Simulation summary

r²SCAN run on AgMg2AlSe4 (space group I-42m, no. 121) finished: bulk modulus = 54 GPa
r²SCAN run on Y2PdGa2 (space group C2/m, no. 12) finished: bulk modulus = 87 GPa
MACE-MPA-0+D3(BJ) (machine-learned potential) run on Rb2SCl4 (space group I4/mmm, no. 139) finished: bulk modulus = 15 GPa
PET-OMAD, Reuss's bound at 300 K, on a structure that the potential relaxed and DFT didn't run on tetragonal zircon BiVO4 (space group I41/amd) finished: bulk modulus = 108 GPa [experimental value: BiVO4 (C2/c): bulk modulus 150 GPa]
PET-OMAD-S (machine-learned potential) run on RbAgTe (space group P-6m2, no. 187) finished: bulk modulus = 25 GPa
r²SCAN run on BiSbSeBr (space group R-3m, no. 166) finished: bulk modulus = 16 GPa
r²SCAN run on Sc3CP (space group Cmcm) finished: bulk modulus = 114 GPa
r²SCAN run on Y5In (space group Cmmm, no. 65) finished: bulk modulus = 45 GPa
r²SCAN+rVV10 run on pyrite-type platinum diphosphide (space group Pa-3, no. 205) finished: bulk modulus = 197 GPa
r²SCAN+rVV10 run on NaI·2H2O (space group P-1) finished: bulk modulus = 17 GPa
PET-OMat-S (machine-learned potential) run on HfTi2MoC2N2 (space group P1, no. 1) finished: bulk modulus = 257 GPa
MACE-MPA-0 (machine-learned potential) run on CaSnSb2O8 (space group Cmmm, no. 65) finished: bulk modulus = 144 GPa